{"compound": "AgCd₂AlSe₄(001) surface", "space_group": "I4̄2m", "system": "top layer a half layer of Cd, then 2 Se, from the bulk band edges", "method": "hybrid DFT (HSE06)", "surface ionization potential (IP) [eV]": 6.04}
{"compound": "beta-CrAsO₄(110) surface", "system": "top layer O (out of 3 O), then 2 O (out of 3 O) and O, from the bulk band edges", "method": "r2SCAN+U", "surface ionization potential (IP) [eV]": 7.51}
{"compound": "ordered Hg₀.₇₅Zn₀.₂₅Te(100) surface", "space_group": "I4̄2m", "system": "thickness t = 16.0 Å", "method": "GAM", "surface ionization potential (IP) [eV]": 5.01}
{"compound": "Cu2MgSiTe4", "space_group": "I-42m", "system": "(101) surface, ending in half a plane of Mg over Te, from the bulk band edges", "method": "r2SCAN+rVV10", "surface ionization potential (IP) [eV]": 5.06}
{"compound": "GeAsTe(001) surface", "space_group": "Pnna", "method": "DFT (r2SCAN)", "surface ionization potential (IP) [eV]": 5.39}
{"compound": "AmCl₃(0001) surface", "space_group": "P6₃/m", "system": "thickness t = 8.2 Å", "method": "DFT (r2SCAN)", "surface ionization potential (IP) [eV]": 6.26}
{"compound": "SrLaBi₂S₆(011) surface", "space_group": "P2₁/c", "system": "top layer S, then S and Bi, from the bulk band edges", "method": "hybrid DFT (HSE06)", "surface ionization potential (IP) [eV]": 5.35}
{"compound": "LaCN2F", "space_group": "Cmcm", "system": "(100) surface, 3.8 Å film", "method": "DFT-PBEsol", "surface ionization potential (IP) [eV]": 6.31}